DFT results

scheelite-type ScVO<sub>4</sub> [I4<sub>1</sub>/a, #88], +1.5% biaxial strain parallel to (001) by r²SCAN -> lattice strain Δd/d<sub>0</sub> of the (001) planes -1.361 %
Sc-Cu compound Sc<sub>3</sub>Cu<sub>4</sub> [I4/mmm, #139], -1.6% biaxial strain parallel to (001) by r²SCAN -> lattice strain Δd/d<sub>0</sub> of the (001) planes 1.851 %
Ga<sub>3</sub>BP<sub>4</sub> [P-4m2, #115], +1.5% biaxial strain parallel to (001) by HSE -> lattice strain Δd/d<sub>0</sub> of the (001) planes -1.092 %